Calculated properties

## monoclinic TaSe$_3$(001)/rutile RuO$_2$(100) interface
r²SCAN+rVV10 results
work of separation: 0.48 J/m^2
shortest nearest-neighbor distance across the interface: 1.90 Å
work function of TaSe$_3$ minus that of RuO$_2$: -0.12 eV

## As$_4$Ga$_2$MgSi [I-42m], 600 K
DFT (r2SCAN) results
intragrain lattice thermal conductivity along a for a grain size of 100 nm: 4.9 W/m·K
phonon thermal conductivity in the b direction inside one 100 nm grain: 4.9 W/m·K
κ$_L$ ∥ c (within one 100 nm grain): 4.4 W/m·K

## EuKS$_2$ [R-3m]
r²SCAN+rVV10 results
plasma frequency: 1.27 eV
root mean square (RMS) electron velocity on the Fermi surface: 1.47 ×10⁵ m/s
ρλ: 56.7 ×10⁻¹⁶ Ω m²
lowest free-carrier plasma energy: 0.38 eV
Drude plasma energy (maximum over directions): 1.54 eV
resistivity–mean free path product along the best axis: 40.6 ×10⁻¹⁶ Ω m²

## Ba$_2$LaO$_6$Ta [R-3]
DFT (r2SCAN) results
absolute value of the nuclear quadrupole coupling constant of lanthanum: 34.2 MHz
max. NQR freq. (La): 7.34 MHz
tantalum electric field gradient (V$_{zz}$): 1.43 ×10²¹ V/m²
electric field gradient asymmetry η at the tantalum nucleus: 0.00
absolute value of the nuclear quadrupole coupling constant of tantalum: 109 MHz
max. NQR freq. (Ta): 23.4 MHz